formula & symmetry & system & lab value & method & remark & γ_surf [J/m2] \\
\hline
CaPb₄S₅ & #71 & (100) slab, slab thickness = 8.3 Å & - & LAK & doubtful: it includes the strain energy of another functional's geometry & 0.42 \\
Ca₂Pd₂Bi & #127 & (221) slab & - & DFT-r2SCAN & - & 0.75 \\
Tl₂CdBr₂Cl₂ & #139 & (110) slab & - & r2SCAN+rVV10 & may be polar & 0.54 \\
B20 cobalt monosilicide & #198 & (210) slab, NSP calculation & - & r2SCAN+rVV10 & - & 2.61 \\
CeZn₃ & #62 & (001) slab, Ce termination above Zn & - & DFT-r2SCAN & - & 1.06 \\
FeCrTeO₆ & #102 & (100) slab & - & DFT-r2SCAN & - & 1.35 \\
CeMg2Rh & Cmcm & (130) surface & - & DFT-r2SCAN & - & 1.21 \\
Sc₃P₂ & #62 & (001) slab, a half layer of P termination above Sc, Sc, P, Sc, Sc, P, Sc, Sc and 2 P & - & DFT-r2SCAN & - & 1.21 \\
Hf₅NiSn₃ & #193 & (112̄0) slab, NSP calculation & - & DFT (LDA) & - & 1.81 \\
hexagonal ReB2 & P63/mmc & (20-21) surface & - & DFT-r2SCAN & - & 3.71 \\
rock-salt GaP & Fm-3m & (001) surface, 12.7 Å film & GaP (zinc-blende, F-43m): surface energy = 1.9 J/m² ((110) face) & rSCAN & doubtful: it includes the strain energy of another functional's geometry & 0.44 \\
Ti₃RhZn₂ & #99 & (110) slab, slab thickness = 6.6 Å & - & BLYP & doubtful: it includes the strain energy of another functional's geometry & 1.51 \\
WN2 & Fd-3m & (100) surface & - & DFT-r2SCAN & - & 1.10 \\
pyrochlore La2Hf2O7 & Fd-3m & (211) surface & - & DFT-r2SCAN & - & 1.85 \\
Ca₂BiAs & #123 & (110) slab, slab thickness = 5.0 Å & - & PET-OMat-S (machine-learned potential) & - & 0.39 \\
Sc₅CO₅ & #12 & (100) slab, slab thickness = 4.7 Å & - & DFT-HSE06 & doubtful: it includes the strain energy of another functional's geometry & 2.68 \\
SbB₃O₆ & #5 & (111) slab & - & DFT-r2SCAN & - & 0.64 \\
scheelite LuNbO4 & I41/a & (112) surface, ending in O over 2 O & - & DFT-r2SCAN & - & 1.20 \\
Nb₃Ni₂Si & #74 & (001) slab, NSP calculation & - & DFT-r2SCAN & - & 2.54 \\
ThHg₂Sn & #139 & (114) slab & - & DFT-r2SCAN & - & 0.71 \\
YAgSn & #186 & (101̄3) slab & - & r2SCAN+rVV10 & - & 1.35 \\
orthorhombic calcium manganese oxide & - & (120) slab & - & DFT-r2SCAN & - & 1.52 \\
HfNbWC₃ & #156 & (112̄0) slab, slab thickness = 9.5 Å & - & DFT-HSE06 & doubtful: it includes the strain energy of another functional's geometry & 3.08 \\
LiSn2Te3 & P-3m1 & (01-12) surface & - & r2SCAN+rVV10 & - & 0.35 \\
Tl2SeS & Fmmm & (331) surface & - & r2SCAN+rVV10 & - & 0.40 \\
Pb₂TiOF₆ & #12 & (110) slab & - & DFT-r2SCAN & perhaps lowered by a distortion & 0.34 \\
Pr(SO₄)Cl & #14 & (112̄) slab, O termination above O & - & DFT-r2SCAN & - & 0.41 \\
Lu₂Th(CN₂)₅ & #47 & (110) slab & - & DFT-r2SCAN & - & 0.58 \\
NbAs & I41md & (001) surface & - & DFT-r2SCAN & - & 2.12 \\
Pt₅Si₄ & #11 & (101̄) slab & - & DFT-r2SCAN & - & 1.54 \\
BaPtZn₃ & #36 & (010) slab, slab thickness = 12.0 Å & - & PET-OMAD-S (machine-learned potential) & - & 0.55 \\
CsAcTe₂ & #166 & (112̄0) slab, slab thickness = 4.8 Å & - & r2SCAN+D4+SOC & doubtful: it includes the strain energy of another functional's geometry & 0.41 \\